Calculated properties

r2SCAN+rVV10 gives amorphous Hf70Ta30 oxide (remark: a learned potential made the glass; this method failed its lab check; its conductivities tend to be low) a thermal conductivity at room temperature from Allen-Feldman theory of 0.796 W m-1 K-1 and an α(300 K) of 0.326 mm²/s.